Within r²SCAN, CuNiO(SO4) [C2/c] is found to have a unit-cell volume (32 atoms) of 346.2 Å³.